Simulation summary

| compound | space group | theory | result |
|---|---|---|---|
| CAsF₅N₂OS₂ | P2₁/c | SevenNet-0+D3(BJ) (machine-learned potential) | volume of the unit cell (Z = 4) 678.7 Å³ |
| ilmenite NaBiO3 | R-3 | DFT (LDA) | volume of the unit cell (hexagonal axes) 412.8 Å³; number of atoms in the cell 30 |